Calculated properties

| crystal | space group | system | functional | remark | result |
|---|---|---|---|---|---|
| Cu₂ZnGeS₃Te | Cm | +4.5% shear, axes [001] and [010] | DFT (PBEsol) | - | lowest optical phonon at the zone centre (negative if imaginary) 66.78 cm⁻¹ |
| CdSiN₂ | I4̄2d | (001)-plane biaxial strain: -2.4% | DFT (PBEsol) | - | lowest optical phonon at the zone centre (negative if imaginary) 125.8 cm⁻¹; mean electronic relative permittivity 5.733; long-wavelength refractive index (mean over directions) 2.394; birefringence (extraordinary less ordinary index) -0.067 |
| Sr₂LaFeO₆ | Fm3̄m | - | DFT (r2SCAN) | not the ground state; doubtful: two programs disagree under PBEsol | lowest optical phonon at the zone centre (negative if imaginary) -159.6 cm⁻¹ |
| Ba2Sn3O8 | C2/m | +1.5% biaxial strain in the (001) plane | DFT (PBEsol) | - | lowest optical phonon at the zone centre (negative if imaginary) 94.36 cm⁻¹ |